Calculated properties

Task: estimate the r2SCAN result for La2Cu3Zn6 (P-62m).
Answer: plasma frequency 3.77 eV, rms Fermi velocity 4.27 ×10⁵ m/s, resistivity times mean free path 16.2 ×10⁻¹⁶ Ω m², lowest plasma frequency 3.33 eV, highest plasma frequency 4.52 eV and resistivity times mean free path along best axis 11.1 ×10⁻¹⁶ Ω m²

Q: What does r2SCAN give for Mn5NiRh4 (P4/mmm)?
A: The plasma frequency is 4.50 eV, the rms Fermi velocity is 4.06 ×10⁵ m/s, the resistivity times mean free path is 11.8 ×10⁻¹⁶ Ω m², the lowest plasma frequency is 4.22 eV, the highest plasma frequency is 4.63 eV and the resistivity times mean free path along best axis is 10.8 ×10⁻¹⁶ Ω m².

Task: estimate the r2SCAN result for Cu2Se3 (Fdd2).
Answer: plasma frequency 2.72 eV, rms Fermi velocity 4.17 ×10⁵ m/s, resistivity times mean free path 30.1 ×10⁻¹⁶ Ω m², lowest plasma frequency 1.60 eV, highest plasma frequency 3.72 eV and resistivity times mean free path along best axis 18.2 ×10⁻¹⁶ Ω m²

Q: What does r2SCAN give for Zr5Ru19P12 (P-62m)?
A: The plasma frequency is 1.79 eV, the rms Fermi velocity is 1.91 ×10⁵ m/s, the resistivity times mean free path is 31.1 ×10⁻¹⁶ Ω m², the lowest plasma frequency is 1.01 eV, the highest plasma frequency is 2.76 eV and the resistivity times mean free path along best axis is 13.6 ×10⁻¹⁶ Ω m².